Cs2KIrF6 (Fm-3m) was studied in r2SCAN shifted to the HSE06 gap+SOC, where its onset of direct absorption at 10 per μm equals 8.96 eV, its direct absorption at 589 nm equals 0.00 per μm and its efficiency of an ideal solar cell 0.5 μm thick by direct absorption equals 0.0 %.

Eu2GdUO6 (Fm-3m) was studied in r2SCAN+U shifted to the HSE06 gap, where its onset of direct absorption at 10 per μm equals 3.75 eV, its direct absorption at 589 nm equals 0.00 per μm and its efficiency of an ideal solar cell 0.5 μm thick by direct absorption equals 1.0 %.

Within r2SCAN+rVV10 shifted to the HSE06 gap, C15H10BrClO (P-1) is found to have an onset of direct absorption at 10 per μm of 3.12 eV, a direct absorption at 589 nm of 0.00 per μm and an efficiency of an ideal solar cell 0.5 μm thick by direct absorption of 4.3 %.

Within r2SCAN+rVV10 shifted to the HSE06 gap, Cs2TlInCl6 (Fm-3m) is found to have an onset of direct absorption at 10 per μm of 3.96 eV, a direct absorption at 589 nm of 0.00 per μm and an efficiency of an ideal solar cell 0.5 μm thick by direct absorption of 0.0 %.

Within r2SCAN shifted to the HSE06 gap+SOC, Cs2PoCl6 (Fm-3m) is found to have an onset of direct absorption at 10 per μm of 3.33 eV, a direct absorption at 589 nm of 0.00 per μm and an efficiency of an ideal solar cell 0.5 μm thick by direct absorption of 1.9 %.

Within r2SCAN+rVV10 shifted to the HSE06 gap, C14H14CdCl2N2O (P-1) is found to have an onset of direct absorption at 10 per μm of 2.93 eV, a direct absorption at 589 nm of 0.00 per μm and an efficiency of an ideal solar cell 0.5 μm thick by direct absorption of 6.7 %.

K2HfSnTe4 (P2/m) was studied in r2SCAN+rVV10 shifted to the HSE06 gap, where its onset of direct absorption at 10 per μm equals 1.52 eV and its efficiency of an ideal solar cell 0.5 μm thick by direct absorption equals 5.3 %.

Within r2SCAN+U+rVV10 shifted to the HSE06 gap, Rb2MnGeCl6 (Fm-3m) is found to have an onset of direct absorption at 10 per μm of 4.15 eV, a direct absorption at 589 nm of 0.00 per μm and an efficiency of an ideal solar cell 0.5 μm thick by direct absorption of 0.6 %.

CsBaRhH6 (F-43m) was studied in r2SCAN shifted to the HSE06 gap, where its onset of direct absorption at 10 per μm equals 4.82 eV, its direct absorption at 589 nm equals 0.00 per μm and its efficiency of an ideal solar cell 0.5 μm thick by direct absorption equals 0.0 %.

Within r2SCAN shifted to the HSE06 gap, Ra2GdPaO6 (Fm-3m) is found to have an onset of direct absorption at 10 per μm of 6.63 eV, a direct absorption at 589 nm of 0.00 per μm and an efficiency of an ideal solar cell 0.5 μm thick by direct absorption of 0.0 %.

K4CaNp3O12 (Im-3m) was studied in r2SCAN shifted to the HSE06 gap, where its onset of direct absorption at 10 per μm equals 4.59 eV, its direct absorption at 589 nm equals 0.00 per μm and its efficiency of an ideal solar cell 0.5 μm thick by direct absorption equals 0.0 %.

Within r2SCAN shifted to the HSE06 gap, La3In2Ga3O12 (Ia-3d) is found to have an onset of direct absorption at 10 per μm of 6.03 eV, a direct absorption at 589 nm of 0.00 per μm and an efficiency of an ideal solar cell 0.5 μm thick by direct absorption of 0.0 %.